DFT results

DFT (r2SCAN) predicts that HfCoSi (#62) (under biaxial strain of -2.4% in the (001) plane) has a longest distance from Hf to its first shell of neighbours of 3.324 Å and a strain normal to the (001) plane of 2.208 %.